First-principles data

PBEsol predicts that hexagonal PtAs (No. 194) has a cell volume V of 70.30 Å³ and a number of formula units Z of 2.
LDA gives monoclinic AuCu₂In₄ (No. 12) a cell volume (14 atoms) of 274.6 Å³.
MACE-MPA-0 (machine-learned potential) gives cubic Pb₂CdTeO₆ (No. 225) a cell volume V (Z = 4) of 583.2 Å³.
r2SCAN predicts that Nb4IrRhAl6 (P-3m1) has a volume of the unit cell of 184.8 Å³ and a number of formula units Z of 1.
HSE06 gives monoclinic Fr₂Na₃I₂Cl₃ (No. 8) a unit cell volume (Z = 2) of 754.6 Å³.
PBEsol predicts that orthorhombic In₄As₃Sb (No. 38) has a conventional cell volume of 477.2 Å³ and a number of formula units Z of 2.
r2SCAN predicts that Pd6CuAu (P2/m) has a unit cell volume of 119.5 Å³ and a number of atoms in the cell of 8.
BEEF-vdW predicts that Sb4SSeTe4 (Pm) has a cell volume V (10 atoms) of 329.1 Å³ and a volume per atom of 32.91 Å³.